We ran r2SCAN+U on double perovskite barium nickel tungstate and found that its volume of the unit cell (40 atoms) is 528.8 Å³ and its volume per atom is 13.22 Å³.